Calculated properties

r2SCAN+D3(BJ) predicts that In₂Sb₂Se₃Te₃ (space group P2/m) has a unit cell volume of 289.5 Å³ and a number of formula units Z of 1.

r2SCAN gives LaSb (lanthanum monoantimonide) (space group P4/mmm) a unit cell volume of 60.97 Å³, a number of formula units Z of 1 and a volume per atom of 30.49 Å³.

PBE gives GaAlP₂ (space group F4̄3m) a unit cell volume (64 atoms) of 1335 Å³ and a volume per atom of 20.86 Å³.

r2SCAN+rVV10 predicts that Cs₂LiBiBr₆ (space group Fm3̄m) has a unit cell volume (40 atoms) of 1357 Å³.

PBEsol gives NiAs-type molybdenum mononitride a unit cell volume (Z = 2) of 39.02 Å³.

HSE06 predicts that Co₄HfNbSi₄ (space group Cmmm) has a unit cell volume of 253.5 Å³ and a number of atoms in the cell of 20.

r2SCAN+rVV10 gives C16H17N (space group P21) a unit cell volume of 617.4 Å³, a number of formula units Z of 2 and a volume per atom of 9.080 Å³.

PET-MAD-S 1.6 (machine-learned potential) predicts that Hf2B3 (space group Cmcm) has a unit cell volume (Z = 4) of 220.0 Å³.